Simulation summary

Calculations on Fe2TiO4 in C2/c with r2SCAN+U yield a mean Fe Bader volume of 10.5 Å³, a mean Ti Bader volume of 6.8 Å³ and a mean O Bader volume of 12.6 Å³.
Calculations on Hf3Zr3NbN8 in R-3m with DFT (r2SCAN) yield a mean Hf Bader volume of 10.8 Å³, a mean Zr Bader volume of 11.5 Å³, a mean Nb Bader volume of 10.2 Å³ and a mean N Bader volume of 13.3 Å³.